crystal  space group  theory  result
ZrCo2Ge3  I4/mmm  DFT (PBEsol)  unit cell volume 358.7 Å³; number of formula units Z 4; volume per atom 14.94 Å³
rhombohedral BaO₃Ti  -  MACE-MPA-0 (machine-learned potential)  unit cell volume (hexagonal axes) 202.2 Å³; number of atoms in the cell 15; volume per atom 13.48 Å³
TlSnPS4  Pna21  HSEsol  unit cell volume 687.4 Å³; number of formula units Z 4
WZrC2  P-6  DFT (PBEsol)  unit cell volume 143.4 Å³; number of formula units Z 3
tetragonal Cu₈Ge₃Si  #107  DFT (r2SCAN)  unit cell volume 320.4 Å³; number of formula units Z 2
tetragonal Ba₂O₅PdTi  #123  r2SCAN+rVV10  unit cell volume (Z = 1) 126.2 Å³; volume per atom 14.02 Å³
tetragonal Hf₃NbPd₂  #99  mBEEF  unit cell volume 110.2 Å³; number of atoms in the cell 6; volume per atom 18.37 Å³
rhombohedral MgTe  #166  DFT (LDA)  unit cell volume (hexagonal axes, 12 atoms) 372.9 Å³
InGaS2  P-6m2  DFT (LDA)  unit cell volume 182.7 Å³; number of atoms in the cell 8
CaCuO2  Cmmm  DFT (r2SCAN)  unit cell volume (Z = 4) 192.2 Å³
tetragonal CuHfRh₂  #123  vdW-DF3-opt1  unit cell volume 57.63 Å³; number of formula units Z 1
Zr2SiSe6  P-3m1  r2SCAN+rVV10  unit cell volume (9 atoms) 221.9 Å³